DFT results

W2Cu3Pt9Ni2 (space group Fmm2) was studied in MACE-MPA-0 (machine-learned potential), where its volume of the unit cell (64 atoms) equals 921.9 Å³ and its volume per atom equals 14.40 Å³. Within PBEsol+D3(BJ), H3OCl (space group R3m) is found to have a cell volume V (hexagonal axes, 15 atoms) of 163.6 Å³.